With PBEsol, we obtain for Mn2CrGa3 in P4/mmm (remark: not the ground state) a unit cell volume (Z = 2) of 154.2 Å³.
With r2SCAN+D3, we obtain for rhombohedral chromic fluoride in R-3c, #167 (remark: D3 may have made this false) a unit cell volume (hexagonal axes) of 279.6 Å³ and a number of formula units Z of 6.
Calculations on tetragonal Mn2FePtNi2 in P4mm, #99 with MACE-MPA-0 (machine-learned potential) yield a unit cell volume (6 atoms) of 78.49 Å³ and a volume per atom of 13.08 Å³.
With PET-MAD-S 1.6 (machine-learned potential), we obtain for trigonal CaLa3Sn2 in P-3m1, #164 a unit cell volume of 188.9 Å³ and a number of formula units Z of 1.
With MACE-MPA-0+D3(BJ) (machine-learned potential), we obtain for spinel trigermanium tetranitride a unit cell volume of 563.7 Å³ and a number of atoms in the cell of 56.
With r2SCAN, we obtain for cubic CoGaSn in F-43m, #216 a unit cell volume of 203.0 Å³ and a number of atoms in the cell of 12.
With r2SCAN, we obtain for orthorhombic TiBi2 in Fddd, #70 a unit cell volume (48 atoms) of 1166 Å³ and a volume per atom of 24.30 Å³.
Calculations on trigonal ordered Mg0.125Cd0.5Hg0.375Te in P3m1, #156 with PET-MAD-S 1.6+D3(BJ) (machine-learned potential) yield a unit cell volume of 552.4 Å³ and a number of atoms in the cell of 16.
With PET-OMat-S (machine-learned potential), we obtain for orthorhombic MgZn3O4 in Pmm2, #25 a unit cell volume of 98.81 Å³ and a number of formula units Z of 1.
Calculations on orthorhombic HfZrIr in Pnma, #62 with r2SCAN yield a unit cell volume of 242.4 Å³ and a number of atoms in the cell of 12.
With BLYP, we obtain for cubic Rb3ScCl6 in Fm-3m, #225 a unit cell volume (40 atoms) of 1412 Å³ and a volume per atom of 35.29 Å³.
With r2SCAN+rVV10, we obtain for monoclinic molybdenum(IV) telluride in P2_1/m, #11 a unit cell volume of 312.7 Å³ and a number of formula units Z of 4.
With LDA, we obtain for monoclinic diyttrium triselenide in C2/m, #12 a unit cell volume (20 atoms) of 535.9 Å³.
With PET-OMat-S (machine-learned potential), we obtain for monoclinic Nb2CoRuAl in C2/c, #15 a unit cell volume of 312.1 Å³ and a number of atoms in the cell of 20.
Calculations on monoclinic InAlS3 in C2/m, #12 with HSE06 yield a unit cell volume (Z = 4) of 434.0 Å³.
With HSE06, we obtain for monoclinic ZrNbN2 in C2/m, #12 a unit cell volume (8 atoms) of 89.31 Å³.
Calculations on CoPt3 in I4/mmm with PBEsol yield a unit cell volume (8 atoms) of 112.6 Å³ and a volume per atom of 14.07 Å³.
With r2SCAN, we obtain for tetragonal Au3GaTe4 in I-42m, #121 a unit cell volume (16 atoms) of 479.3 Å³.
Calculations on trigonal MgGe2PbO5 in P3m1, #156 with rVV10 yield a unit cell volume (9 atoms) of 136.0 Å³ and a volume per atom of 15.11 Å³.
Calculations on orthorhombic potassium tin trichloride in P2_12_12_1, #19 with r2SCAN+rVV10 yield a unit cell volume (20 atoms) of 567.4 Å³ and a volume per atom of 28.37 Å³.
With r2SCAN, we obtain for rock-salt NaF in Fm-3m a unit cell volume of 97.96 Å³, a number of atoms in the cell of 8 and a volume per atom of 12.25 Å³.
Calculations on monoclinic Na2YInO4 in P2/m, #10 with SevenNet-l3i5 (machine-learned potential) yield a unit cell volume (8 atoms) of 108.7 Å³.
With GFN1-xTB (tight binding), we obtain for rhombohedral GeBi2Te4 in R3m, #160 a unit cell volume (hexagonal axes, 21 atoms) of 596.7 Å³.
With MACE-MPA-0 (machine-learned potential), we obtain for monoclinic Rb4PtAsP in C2/m, #12 a unit cell volume of 1129 Å³ and a number of formula units Z of 4.